Simulation summary

vdW-DF-cx run on AcSI in P4/nmm finished: mean atomic volume = 32.3 A^3/atom
DFT (PBE) run on Nb₄Os₇Si₆ in Im3̄m, #229 finished: ΔE_f = -0.38 eV/atom
DFT (PBEsol) run on δ′-LiAl3 in Pm-3m finished: bulk modulus = 67 GPa
DFT (r2SCAN) run on CsLaW₂O₈ (cesium lanthanum double tungstate) in P3̄m1, #164 (remark: without LO-TO splitting) finished: highest phonon wavenumber at q = 0 (without LO–TO splitting) = 986 cm^-1
DFT (PBEsol) run on T2-MgAl₂C₂, +1% uniaxial strain along [11-20] finished: isotropic shear modulus μ (Hill approximation) = 93.70 GPa, VRH-averaged elastic modulus E = 228.4 GPa, strain energy E_s = 0.841 meV per atom, applied uniaxial stress (σ > 0 for tension) = 2.480 GPa, Poisson's ratio from the Hill-averaged bulk and shear moduli = 0.219
PET-OMAD-S (machine-learned potential) run on Hg₃SeTe₂ in P3m1, #156 finished: isotropic shear modulus μ (Hill approximation) = 11.81 GPa, VRH-averaged elastic modulus E = 32.44 GPa, elastic tensor component C11 = 62.78 GPa, elastic tensor component C12 = 33.81 GPa, elastic tensor component C13 = 30.40 GPa, elastic tensor component C33 = 69.97 GPa
DFT (r2SCAN) run on SnMoO₄ in Cc, #9 finished: ΔE_f = -1.87 eV/atom
DFT (r2SCAN) run on TiNbS₄ in P2/m, #10 finished: ΔE_f = -1.33 eV/atom